Simulation summary

Al$_{6}$PAs$_{5}$ in R3
functional: SCAN
computed band gap: 2.09 eV

NiCu$_{6}$ in C2/m
functional: r2SCAN meta-GGA
computed band gap: 0.00 eV

K$_{2}$RuO$_{3}$ in P6$_{3}$/m
functional: HSE06 hybrid DFT
computed band gap: 3.39 eV

(001)-oriented dimagnesium silicate surface in Fddd, 13.5 Å film
functional: r2SCAN meta-GGA
computed band gap: 4.15 eV
experiment: bulk Mg2SiO4 (forsterite, Pnma): band gap 7.8 eV

CuPt in P4/mmm
functional: HISS
computed band gap: 0.00 eV

Li7O2I3 in I4/mmm
functional: HSE06 hybrid DFT
computed band gap: 5.28 eV

Ga$_{2}$Te$_{2}$S in Cc
functional: HSE06 hybrid DFT
computed band gap: 1.08 eV

Cu$_{2}$CdSnSeS$_{3}$ in Cm
functional: TASK
computed band gap: 0.66 eV